DFT results

| compound | space group | theory | result |
|---|---|---|---|
| monoclinic lead pyrovanadate | P2₁/c, no. 14 | r2SCAN+rVV10 | unit cell volume 642.0 Å³; number of atoms in the cell 44; volume per atom 14.59 Å³ |
| Li2PtSi | F-43m | r²SCAN | cell volume V (16 atoms) 202.2 Å³ |
| TiZn3Ga3 | R-3m | r²SCAN | unit cell volume (hexagonal axes, Z = 3) 345.7 Å³ |
| monoclinic K₃Br₂ClF₆ | C2/m, no. 12 | r²SCAN | unit cell volume 564.5 Å³; number of formula units Z 2 |
| rhombohedral Ti₇ScZn₈F₄₈ | R3̄, no. 148 | r2SCAN0 | unit cell volume (hexagonal axes, Z = 3) 2511 Å³; volume per atom 13.08 Å³ |
| Mg2In12Sn10PTe23 | Imm2 | r2SCAN+rVV10 | volume of the unit cell (Z = 2) 2865 Å³ |
| tetragonal Au₂RhRu | I4̄m2, no. 119 | OFR2 | unit-cell volume 121.6 Å³; number of formula units Z 2 |
| tetragonal BSi₂Sb | I4̄2d, no. 122 | PET-OMAD-S (machine-learned potential) | volume of the conventional unit cell (16 atoms) 290.4 Å³ |
| Y3BiO7 | Cmcm | SevenNet-0 (machine-learned potential) | cell volume V (44 atoms) 630.6 Å³ |
| ScRh2Sb2 | Pmmn | r²SCAN | unit-cell volume 196.0 Å³; number of atoms in the cell 10 |
| trigonal In₄Se₃S | P3m1, no. 156 | rev-vdW-DF2 | unit cell volume (16 atoms) 465.7 Å³; volume per atom 29.11 Å³ |
| triclinic AlCdCsTe₃ | P1, no. 1 | r²SCAN | cell volume (12 atoms) 458.6 Å³ |
| cubic InLiCs₂Cl₆ | Fm3̄m, no. 225 | r²SCAN | volume of the conventional unit cell (40 atoms) 1102 Å³; volume per atom 27.55 Å³ |
| tetragonal GaCdAg₆ | P4/mmm, no. 123 | GGA-PBEsol | cell volume V (Z = 1) 134.8 Å³; volume per atom 16.85 Å³ |
| orthorhombic CrBaS₂ | Cmcm, no. 63 | GGA-PBE | unit cell volume 406.6 Å³; number of formula units Z 4; volume per atom 25.41 Å³ |
| hexagonal WTi₃C₄ | P6₃/mmc, no. 194 | r²SCAN | cell volume V (32 atoms) 324.5 Å³ |
| Ga2AsBi | I-42d | PET-OMAD-S (machine-learned potential) | unit cell volume 428.1 Å³; number of formula units Z 4 |
| hexagonal Ni₅Ge₂ | P6₃cm, no. 185 | r²SCAN | conventional cell volume 482.2 Å³; number of formula units Z 6 |
| rhombohedral PtFe₃Si₄ | R3, no. 146 | r²SCAN | volume of the conventional unit cell (hexagonal axes, 24 atoms) 280.0 Å³ |
| tetragonal Ga₂Se₂S | I4₁md, no. 109 | r2SCAN+rVV10 | volume of the conventional unit cell (Z = 4) 539.4 Å³ |
| MnRh | Pm-3m | BEEF-vdW | volume of the conventional unit cell 28.36 Å³; number of formula units Z 1 |
| monoclinic CuRu₃Ti₄ | C2/m, no. 12 | r²SCAN | volume of the conventional unit cell 461.9 Å³; number of atoms in the cell 32 |
| orthorhombic PtSmGe | Cmcm, no. 63 | PET-OMat-S (machine-learned potential) | cell volume (12 atoms) 252.6 Å³; volume per atom 21.05 Å³ |
| TaCo2Be | Fm-3m | GGA-PBE | cell volume 189.8 Å³; number of formula units Z 4 |